Simulation summary

K2Pt3TiI6Cl6 (C2/m), start: HSE06
functional: derived from G₀W₀@HSE06
one-shot GW bandgap correction ΔE$_{g}$ on top of HSE06: 1.00 eV